MgPd intermetallic in P4/mmm by r2SCAN meta-GGA → total spin moment 0.00 μB/formula unit
Na3NbO4 (trisodium niobate) in C2/m by HSE06 hybrid DFT → total spin moment 0.00 μB per formula unit
dysprosium rhodium germanide DyRh2Ge2 in I4/mmm by r2SCAN meta-GGA (remark: 4f moments left out) → net magnetic moment 0.00 μB per formula unit
LiPt2Ga in I4/mmm by r2SCAN meta-GGA → magnetic moment 0.00 μB per formula unit
sodium barium cobalt nitride NaBa3Co4N4 in Pma2 by r2SCAN meta-GGA → total magnetic moment 0.00 μB per formula unit
Sr2TiMoO6 in I4/m by r2SCAN+U → total spin moment per formula unit 0.00 μB
Ni24OsSi7 in Pm-3m by GGA-PBEsol (remark: the magnetic order is undecided) → magnetic moment 0.00 μB/formula unit
La-327-2222 in Cmcm by r2SCAN+U → total magnetic moment 3.0 μB/formula unit
magnesium antimonide MgSb2 in Immm by r2SCAN+rVV10 → net magnetic moment 0.00 μB/formula unit
ZrTaCo4 in F-43m by PBEsol+SOC → total magnetic moment 1.20 μB/formula unit
lead chromium rhenium oxide Pb2CrReO6 in Fm-3m by r2SCAN meta-GGA (remark: another spin order may be lower) → total magnetic moment per formula unit 3.39 μ_B
VCrMnRu intermetallic in F-43m by r2SCAN meta-GGA → total magnetic moment 2.02 μB/formula unit
cesium magnesium neptunium fluoride CsMgNpF6 in Imma by r2SCAN meta-GGA → total magnetic moment per formula unit 0.00 μ_B
C40 tantalum disilicide by r2SCAN+rVV10 → total magnetic moment per formula unit 0.00 μ_B
Al2Te2Se in Pm by r2SCAN+rVV10 → magnetic moment 0.00 μB/formula unit
BaPb(BO3)2 in R-3 by r2SCAN meta-GGA → total spin moment 0.00 μB per formula unit